Computed values

- Ru3Si2 (P-3m1): r2SCAN meta-GGA conventional cell volume (Z = 1) 69.22 Å³